Simulation summary

PBEsol gives InY (space group Cmcm) a unit cell volume (8 atoms) of 213.0 Å³. revPBE gives GaIn (space group C2/m) a unit-cell volume of 96.90 Å³, a number of atoms in the cell of 4 and a volume per atom of 24.22 Å³.